Compound & Symmetry & Theory & Remark & Total spin moment [μB/formula unit] \\
\hline
Br2Cl4Rb2V & I4/mmm, no. 139 & DFT-PBEsol & - & 1.00 \\
Li4O7Os2 & P-1, no. 2 & DFT-r2SCAN & - & 0.00 \\
NpP & Pm-3m & LDA (VWN) & another spin order may be lower & 3.69 \\
Fe2Ge & P-3m1, no. 164 & DFT-r2SCAN & - & 4.76 \\
GeBi & P-3m1 & r2SCAN+rVV10 & - & 0.00 \\
Al3Co2Fe7 & Cm, no. 8 & DFT-r2SCAN & another spin order may be lower & 19.59 \\
BSe & P-3m1, no. 164 & HSE06+D3 & - & 0.00 \\
P2Th & I4mm, no. 107 & DFT-r2SCAN & - & 0.00 \\
F6Mg2RbTl & Fm-3m, no. 225 & r2SCAN0 & - & 0.00 \\
SrLaO2Br & Cmcm & r2SCAN+D3 & - & 0.00 \\
AgFeHfNiO5 & Pmn2_1, no. 31 & r2SCAN+U & - & 0.00 \\
B4Co3Fe & Pm, no. 6 & DFT-r2SCAN & - & 1.03 \\
CoFe7 & R-3m, no. 166 & DFT-PBEsol & - & 17.60 \\
Ni5P & C2/m, no. 12 & DFT-r2SCAN & - & 0.45 \\
Pd8TiV2 & C2/m, no. 12 & DFT-r2SCAN & - & 0.00 \\
Bi2PbPo2S2 & R-3m, no. 166 & optB86b-vdW & - & 0.00 \\
B4ReVW2 & Pmm2, no. 25 & DFT-r2SCAN & - & 0.00 \\
Ga4SnAs2S & I-42m & r2SCAN+rVV10 & - & 0.00 \\
RbMnBiCl6 & P312 & r2SCAN0 & another spin order may be lower & 5.00 \\
CoZn & Pm-3m, no. 221 & DFT-PBE & - & 0.6 \\
Al2Fe7Ga2 & P-6m2, no. 187 & DFT-PBE & another spin order may be lower & 14.36 \\
trirutile Fe2O6Te & - & DFT-PBE & not the ground state & 5.94 \\
Bi12Pt4Sr & Im-3, no. 204 & r2SCAN+rVV10 & - & 0.00 \\
B6TaW2 & R-3m, no. 166 & DFT-r2SCAN & - & 0.00 \\
B4VY & Pbam, no. 55 & DFT-r2SCAN & - & 0.00 \\
Cd9Cu2La & I4_1/amd, no. 141 & DFT-r2SCAN & - & 0.00 \\
Be4N4Sr3Te & P4/nbm, no. 125 & DFT-r2SCAN & - & 0.00 \\
CoSiW4 & P4/nbm, no. 125 & DFT-r2SCAN & - & 0.00 \\
SrMg5Sb2As2 & P-3m1 & r2SCAN+rVV10 & - & 0.00 \\
Er3Tl & Pm-3m, no. 221 & DFT-r2SCAN & 4f moments left out & 1.6 \\
Gd3Si2 & P4/mbm, no. 127 & DFT-HSE06 & another spin order may be lower & 23.7 \\
monoclinic GeMnO3 & - & r2SCAN+U & - & 0.00 \\